r²SCAN+rVV10 run on wurtzite InBi finished: interband ε2 (0.5 eV) = 5.3, interband ε2 (0.75 eV) = 5.2, interband ε2 (1 eV) = 7.8, interband ε2 (1.25 eV) = 9.9, interband ε2 (1.5 eV) = 9.8, interband ε2 (2 eV) = 20
MS-PBEl run on V3Mo4 (I4/mmm) (remark: doubtful: it includes the strain energy of another functional's geometry) finished: formation energy = -0.15 eV/atom
r²SCAN run on orthorhombic MgSn₂O₂(PO₄)₂ (Fdd2), 119Sn Mössbauer spectrum finished: isomer shift against CaSnO3 or SnO2 (Sn) = 0.04 mm/s, quadrupole splitting (Sn) = 1.64 mm/s, field gradient Vzz (Sn) = -19.7 ×10²¹ V/m², field gradient's asymmetry (Sn) = 0.19
r²SCAN+U run on EuGd2BeO5 (P21/c) finished: mean spins with what they induce (Eu) = 6.99 μB
r²SCANh run on cubic Sr₁₆TiGe₁₅O₄₈ (Fm3̄m), NSP calculation finished: volume = 10.9 Å³/atom
r²SCAN run on rhombohedral CaIrO₃ (R3̄c) finished: electrons per atom (filled shells, Ir 5d) = 6.7, band centre from the Fermi level (filled shells, Ir 5d) = -3.74 eV, electrons per atom (filled shells, O 2p) = 5.0, band centre from the Fermi level (filled shells, O 2p) = -4.44 eV
r²SCAN+rVV10 run on InHf4Te8 (R-3m) finished: unscreened plasma energy of free electrons = 2.15 eV, least unscreened plasma energy over polarisations = 0.67 eV, lowest plasmon = 0.71 eV, width of clear window above plasmon = 0.00 eV, sunlight absorbed by an opaque piece = 62 %, daylight through a 10 nm film = 48 %
r²SCAN run on Ba2CaC6O6N6 (R-3) finished: rms displacement along one axis at 0 K (Ba) = 0.039 Å, rms displacement along one axis at 0 K (Ca) = 0.050 Å, rms displacement along one axis at 0 K (C) = 0.053 Å, rms displacement along one axis at 0 K (O) = 0.061 Å, rms displacement along one axis at 0 K (N) = 0.060 Å
HSE06+D3(BJ) run on 3R-TaS2 (R3m), -1% uniaxial strain along [0001] finished: lowest optical phonon at the zone centre (negative if imaginary) = 249.7 cm⁻¹
r²SCAN+rVV10 run on Cs2Zn3GeAs4 (C222) finished: colour CIELAB (L*) = 64, colour CIELAB (a*) = -1, colour CIELAB (b*) = -4, colour CIELAB (C*) = 4
r²SCAN run on monoclinic TiTaNb₃ (C2/m) finished: plasma frequency = 5.03 eV, rms Fermi velocity = 3.51 ×10⁵ m/s, resistivity times mean free path = 7.54 ×10⁻¹⁶ Ω m², lowest plasma frequency = 4.40 eV, highest plasma frequency = 5.76 eV, resistivity times mean free path along best axis = 6.11 ×10⁻¹⁶ Ω m²
r²SCAN run on orthorhombic TiIrSi (Pnma) finished: interband ε2 (3 eV) = 16, interband ε2 (5 eV) = 11
r²SCAN+rVV10 run on rhombohedral Rb₃Na₂AuSb₂ (R3̄m) finished: volume = 33.5 Å³/atom
r²SCAN run on trigonal In₃AlNAs₃ (P3m1), biaxial ε_∥ = +2.4%, (0001) plane (remark: doubtful: the k-mesh, or the interpolation on it, may be too coarse) finished: shortest distance from In to its first shell of neighbours = 2.164 Å
PET-OMAD-S (machine-learned potential) run on Ca2AuP (Fm-3m) (remark: without LO-TO splitting) finished: highest zone-center phonon = 201 cm-1
r²SCAN+U run on SrMnGa2O6 (P42/mmc) finished: largest atomic moment = 2.57 μB, magnetisation = 0.00 T, lead of parallel spins over the best other order = -11 meV per magnetic atom
r²SCAN+rVV10 run on C36H30Cl6Te3 (R-3) finished: energy above hull = 170 meV/atom, cohesive energy = 4.88 eV/atom, density = 1.94 g/cm³, formation energy with spin-orbit coupling = -0.039 eV/atom
r²SCAN run on La4IrAu (P21/m) finished: elastic constant (C46) = -4.3 GPa
r²SCAN+rVV10 with HSE06 band edges run on rhombohedral BiSb₃Te₆ (R3̄m), Vac_{Sb}, at the defect's most favorable μ limit finished: formation energy with Fermi level at valence band top (charge +1) = 1.23 eV, formation energy with Fermi level at valence band top (charge 0) = 0.93 eV, formation energy with Fermi level at valence band top (charge -1) = 0.93 eV, formation energy with Fermi level at valence band top (charge -2) = 0.94 eV, formation energy with Fermi level at valence band top (charge -3) = 0.94 eV
r²SCAN+rVV10 run on 1L-ZrSe₃/Ru(0001) (remark: the sheet didn't stay whole) finished: unrelaxed work of separation = 2.19 J/m², spacing = 2.25 Å, work function of the contact = 5.11 eV, change of vacuum level on adding the sheet = -0.221 eV
PBEsol run on hexagonal Sr₂LaAg₆ (P6/mmm), (101̄0) facet, film 21.3 angstroms in thickness finished: work function = 3.28 eV
r²SCAN+rVV10 run on Ba4GeBr3 (P2/c) finished: resistivity times mean free path along worst axis = 46.8 ×10⁻¹⁶ Ω m²
r²SCAN+rVV10 with HSE06 band edges run on hexagonal K₃Bi(101̄1) grown on rock-salt NiO(100) finished: valence offset (film less substrate) = 2.22 eV, conduction offset (film less substrate) = -2.24 eV
PBEsol run on tetragonal ordered CeSeBr₀.₅Cl₀.₅ (P4̄m2), 1/1 SL finished: magnetic moment = 0.32 μB/atom
HSE06 run on cubic TaPtAl (F4̄3m), uniaxial [110] strain of -3.6%, laterally clamped finished: calculated smallest direct gap = 0.788 eV
r²SCAN + spin-orbit coupling run on orthorhombic Cu₂ZnSnS₄ (Pmn2₁) (remark: The undoped crystal's own electrons and holes change the coefficient by 10 μV/K or more up to 10¹⁹ per cm³ at 600 K and up to 10²⁰ at 900 K, and the second set's often at heavier doping and lower temperature too. Those values, of which some even have their sign reversed, hang on the gap, and on giving electrons and holes the same relaxation time. r2SCAN usually makes a gap too narrow. HSE06 gives these bands a gap of 1.22 eV) finished: undoped conductivity over relaxation time (c, 300 K) = 0.00079 ×10¹⁸ per Ω m s, undoped conductivity over relaxation time (c, 600 K) = 0.099 ×10¹⁸ per Ω m s, undoped conductivity over relaxation time (c, 900 K) = 0.60 ×10¹⁸ per Ω m s
mBEEF run on hexagonal YbPdPb (P6̄2m) finished: density of states within about 0.4 eV of the Fermi level = 0.417 states/eV per atom
r²SCAN+rVV10 with HSE06 band edges run on monoclinic HfO₂(111) grown on orthorhombic PbZrO₃(100) finished: valence offset (film less substrate) = -2.29 eV, conduction offset (film less substrate) = -0.16 eV
r²SCAN run on tetragonal YbCo₂Ge₂ (I4/mmm) finished: permittivity at 633 nm (ε1) = -1.3, permittivity at 633 nm (ε2) = 13
r²SCAN run on monoclinic Zr₂W₄Al₃C₃ (C2/c) finished: shear modulus = 123 GPa, Young's modulus = 308 GPa, Poisson ratio = 0.25, density = 10.1 g/cm³, hydrostatic bulk modulus = 203 GPa, universal anisotropy index = 0.07
PBEsol run on UAuSn (P63/mmc), (11-20) surface, 10.0 Å film finished: work function = 3.94 eV
HSE06 run on Mg-for-Al or Mg-for-Ga substitution at the heterointerface of Al₀.₂₅Ga₀.₇₅As on (001)-oriented GaAs, 1.56 x 10^14 cm^-2 finished: energy relative to the main interface site (in place of Ga, in the interior of GaAs) = -0.01 eV, energy relative to the main interface site (in place of Ga, in the first atomic layer of GaAs) = 0.00 eV, energy relative to the main interface site (in place of Ga, in the second atomic layer of Al0.25Ga0.75As) = 0.00 eV, energy relative to the main interface site (in place of Ga, in the interior of Al0.25Ga0.75As) = 0.02 eV